DFT results

hafnium platinum silicide (HfPt5Si) [P4/mmm] was studied in r2SCAN, where its hull distance equals 0.0 meV atom⁻¹, its crystal binding energy relative to isolated atoms equals 6.67 eV/atom, its DOS(E_F) equals 0.15 per eV per atom, its band-structure Sommerfeld coefficient γ_band equals 2.38 mJ/(mol K²), its D_calc equals 17.75 g/cm^3 and its formation energy per atom including spin-orbit coupling equals -0.997 eV/atom. Within PBEsol+DMFT, lanthanum ruthenium gallium silicide (La2Ru2GaSi) [P4mm] is found to have a Sommerfeld constant of 13.158 mJ/(mol K²). ScNbMnFe [F-43m] was studied in PBEsol+DMFT, where its Sommerfeld constant equals 20.540 mJ/(mol K²). calcium platinum nitride (Ca8PtN4) [F-43m] was studied in r2SCAN, where its Cv (T = 50 K) equals 62 J/(mol K), its Cv (T = 100 K) equals 153 J/(mol K), its Cv (T = 200 K) equals 252 J/(mol K), its Cv (T = 298 K) equals 287 J/(mol K), its Cv (T = 600 K) equals 315 J/(mol K) and its Cv (T = 1000 K) equals 321 J/(mol K). spinel Lu2MnSe4 was studied in r²SCAN+rVV10, where its entropy of lattice vibrations at 50 K equals 39.2 J/(mol K), its entropy of lattice vibrations at 100 K equals 107.1 J/(mol K), its entropy of lattice vibrations at 200 K equals 208.6 J/(mol K), its entropy of lattice vibrations at 298 K equals 273.7 J/(mol K), its entropy of lattice vibrations at 600 K equals 393.4 J/(mol K) and its entropy of lattice vibrations at 1000 K equals 482.3 J/(mol K). intermetallic Sr2ZnAl2 [C2/m] was studied in r2SCAN, where its hull distance equals 51 meV atom⁻¹, its crystal binding energy relative to isolated atoms equals 2.68 eV/atom, its DOS(E_F) equals 0.58 per eV per atom, its band-structure Sommerfeld coefficient γ_band equals 6.85 mJ/(mol K²) and its D_calc equals 3.55 g/cm^3. B2 CoGa [Pm-3m] (uniaxial strain ∥ [001]: +1.2%) was studied in PBEsol+DMFT, where its Sommerfeld constant equals 4.468 mJ/(mol K²). Within r²SCAN+rVV10, BiO(IO3) [Pca21] is found to have a Cv (T = 50 K) of 31.8 J/(mol K), a Cv (T = 100 K) of 63.6 J/(mol K), a Cv (T = 200 K) of 102.0 J/(mol K), a Cv (T = 298 K) of 121.2 J/(mol K), a Cv (T = 600 K) of 140.4 J/(mol K) and a Cv (T = 1000 K) of 146.4 J/(mol K). cesium copper manganese selenide (Cs2CuMnSe4) [Fddd] was studied in r²SCAN+rVV10, where its hull distance equals 65 meV atom⁻¹, its crystal binding energy relative to isolated atoms equals 3.37 eV/atom, its DOS(E_F) equals 0.08 per eV per atom, its band-structure Sommerfeld coefficient γ_band equals 1.44 mJ/(mol K²) and its D_calc equals 4.70 g/cm^3. Within r²SCAN+rVV10, a-SiO1.61N0.26 (remark: a learned potential made the glass; the cells have voids) is found to have a lattice vibrational entropy at 300 K of 1.56 k_B per atom and a zero-point energy of 106 meV atom⁻¹. intermetallic HfPd3Ga2 [P-3m1] was studied in r2SCAN, where its hull distance equals 68 meV atom⁻¹, its crystal binding energy relative to isolated atoms equals 4.73 eV/atom, its DOS(E_F) equals 0.39 per eV per atom, its band-structure Sommerfeld coefficient γ_band equals 5.46 mJ/(mol K²), its D_calc equals 11.22 g/cm^3 and its formation energy per atom including spin-orbit coupling equals -0.667 eV/atom. intermetallic Mg2TiGa [P4/mmm] was studied in r2SCAN, where its hull distance equals 85 meV atom⁻¹, its crystal binding energy relative to isolated atoms equals 2.91 eV/atom, its DOS(E_F) equals 0.22 per eV per atom, its band-structure Sommerfeld coefficient γ_band equals 2.04 mJ/(mol K²) and its D_calc equals 3.84 g/cm^3. Ca2PI [R-3m] was studied in PBEsol, where its lowest optical phonon frequency at Γ (imaginary shown as negative) equals 70.61 1/cm, its isotropically averaged linear thermal expansion coefficient (TEC) at 300 K equals 18.26 ppm/K, its linear thermal expansion coefficient perpendicular to the c axis at 300 K equals 15.75 ppm/K, its linear thermal expansivity along c at 300 K equals 23.27 ppm/K, its average Grüneisen parameter at 300 K equals 1.460 and its C_p at 300 K equals 96.48 J/(mol K). Within r2SCAN, orthorhombic LaScO3 is found to have a Cv (T = 50 K) of 16.0 J/(mol K), a Cv (T = 100 K) of 43.5 J/(mol K), a Cv (T = 200 K) of 83.0 J/(mol K), a Cv (T = 298 K) of 101.0 J/(mol K), a Cv (T = 600 K) of 118.0 J/(mol K) and a Cv (T = 1000 K) of 122.0 J/(mol K). Within PBEsol+DMFT, intermetallic CoCu2Sn2 [P3m1] (at 16 GPa) is found to have a Sommerfeld constant of 5.630 mJ/(mol K²). calcium lanthanum nickel arsenide (CaLaNi2As2) [P-3m1] was studied in r2SCAN, where its hull distance equals 14 meV atom⁻¹, its crystal binding energy relative to isolated atoms equals 4.56 eV/atom, its DOS(E_F) equals 0.29 per eV per atom, its band-structure Sommerfeld coefficient γ_band equals 4.02 mJ/(mol K²) and its D_calc equals 6.21 g/cm^3. Ta2NiTeSe4 [Cmcm] was studied in r²SCAN+rVV10, where its hull distance equals 19 meV atom⁻¹, its crystal binding energy relative to isolated atoms equals 5.10 eV/atom, its DOS(E_F) equals 0.23 per eV per atom, its band-structure Sommerfeld coefficient γ_band equals 4.32 mJ/(mol K²), its D_calc equals 7.77 g/cm^3 and its formation energy per atom including spin-orbit coupling equals -0.739 eV/atom. VO(PO4) [P4/n] was studied in r²SCAN+rVV10, where its entropy of lattice vibrations at 50 K equals 4.9 J/(mol K), its entropy of lattice vibrations at 100 K equals 21.0 J/(mol K), its entropy of lattice vibrations at 200 K equals 63.7 J/(mol K), its entropy of lattice vibrations at 298 K equals 102.9 J/(mol K), its entropy of lattice vibrations at 600 K equals 195.3 J/(mol K) and its entropy of lattice vibrations at 1000 K equals 275.8 J/(mol K). Measurements on VO(PO4) (phase not stated) find a standard entropy of 125.1 J/(mol K) (298 K). Li4SeO5 [C2/c] was studied in r2SCAN, where its Cv (T = 50 K) equals 12 J/(mol K), its Cv (T = 100 K) equals 48 J/(mol K), its Cv (T = 200 K) equals 126 J/(mol K), its Cv (T = 298 K) equals 174 J/(mol K), its Cv (T = 600 K) equals 226 J/(mol K) and its Cv (T = 1000 K) equals 240 J/(mol K). Within r2SCAN, calcium zinc silicide (Ca3Zn3Si) [C2/m] is found to have a hull distance of 67 meV atom⁻¹, a crystal binding energy relative to isolated atoms of 2.54 eV/atom, a DOS(E_F) of 0.54 per eV per atom, a band-structure Sommerfeld coefficient γ_band of 8.89 mJ/(mol K²) and a D_calc of 3.52 g/cm^3. silver zinc chromium selenide (Ag3ZnCr8Se16) [R3m] was studied in r2SCAN, where its hull distance equals 2 meV atom⁻¹, its crystal binding energy relative to isolated atoms equals 3.50 eV/atom, its DOS(E_F) equals 0.35 per eV per atom, its band-structure Sommerfeld coefficient γ_band equals 23.2 mJ/(mol K²) and its D_calc equals 5.70 g/cm^3. NiCo4 [I4/mmm] was studied in PBEsol+DMFT, where its Sommerfeld constant equals 65.45 mJ/(mol K²). calcium nickel rhodium antimonide (Ca2NiRh4Sb3) [P-4m2] was studied in r2SCAN, where its hull distance equals 62 meV atom⁻¹, its crystal binding energy relative to isolated atoms equals 4.47 eV/atom, its DOS(E_F) equals 0.60 per eV per atom, its band-structure Sommerfeld coefficient γ_band equals 14.2 mJ/(mol K²), its D_calc equals 7.66 g/cm^3 and its formation energy per atom including spin-orbit coupling equals -0.639 eV/atom. Within PBEsol, double perovskite Ba2MgTeO6 is found to have a lowest optical phonon frequency at Γ (imaginary shown as negative) of 122.7 1/cm, an average ε_∞ of 4.096, an isotropically averaged linear thermal expansion coefficient (TEC) at 300 K of 11.48 ppm/K, an average Grüneisen parameter at 300 K of 1.724, a C_p at 300 K of 204.2 J/(mol K) and a third-law entropy at 298.15 K of 219.6 J/(mol K). Within a learned potential, harmonic, on a structure that the potential relaxed and DFT didn't, SiO2 [I-43m] is found to have a MLIP ratio of the top to the bottom of the first phonon gap (1 if gapless) of 1.03, a ZPE (MLIP) of 106.8 meV atom⁻¹ and a vibrational entropy at 298 K from a machine-learning potential of 42.6 J/(mol K). When SiO2 (α-quartz, P3121) is measured, the standard entropy is 41.8 J/(mol K) (298.15 K). FeSi [R-3m] was studied in PBEsol+DMFT, where its Sommerfeld constant equals 1.938 mJ/(mol K²). When FeSi (cubic, P213) is measured, the Sommerfeld coefficient is 5.1 mJ/(mol K²) (linear term below 0.1 K, from defect-induced carriers). Within r2SCAN, intermetallic V6MoRu [Amm2] is found to have a hull distance of 36 meV atom⁻¹, a crystal binding energy relative to isolated atoms of 5.18 eV/atom, a DOS(E_F) of 1.04 per eV per atom, a band-structure Sommerfeld coefficient γ_band of 19.68 mJ/(mol K²) and a D_calc of 7.74 g/cm^3. Eu2(AsO4)(CO3) [P-1] was studied in r2SCAN, where its hull distance equals 0.0 meV atom⁻¹, its crystal binding energy relative to isolated atoms equals 5.57 eV/atom, its DOS(E_F) equals 0.93 per eV per atom, its band-structure Sommerfeld coefficient γ_band equals 24.1 mJ/(mol K²) and its D_calc equals 5.89 g/cm^3. Cu2HgSiTe2S2 [C2] was studied in r2SCAN, where its entropy of lattice vibrations at 50 K equals 52.0 J/(mol K), its entropy of lattice vibrations at 100 K equals 122.4 J/(mol K), its entropy of lattice vibrations at 200 K equals 227.2 J/(mol K), its entropy of lattice vibrations at 298 K equals 298.4 J/(mol K), its entropy of lattice vibrations at 600 K equals 432.0 J/(mol K) and its entropy of lattice vibrations at 1000 K equals 532.8 J/(mol K). Within PBEsol+DMFT, vanadium zinc nitride (V6Zn2N) [P4/mmm] is found to have a Sommerfeld constant of 28.350 mJ/(mol K²). Within r²SCAN+rVV10, intermetallic BaSrNiRh [R3m] is found to have a hull distance of 7 meV atom⁻¹, a crystal binding energy relative to isolated atoms of 3.87 eV/atom, a DOS(E_F) of 0.59 per eV per atom, a band-structure Sommerfeld coefficient γ_band of 5.52 mJ/(mol K²) and a D_calc of 5.10 g/cm^3. ordered In0.2Al0.8N [Imm2] was studied in PET-OMAD-S (machine-learned potential), where its lowest optical phonon frequency at Γ (imaginary shown as negative) equals 117.9 1/cm, its isotropically averaged linear thermal expansion coefficient (TEC) at 300 K equals 3.231 ppm/K, its average Grüneisen parameter at 300 K equals 0.729, its C_p at 300 K equals 32.84 J/(mol K) and its third-law entropy at 298.15 K equals 26.68 J/(mol K).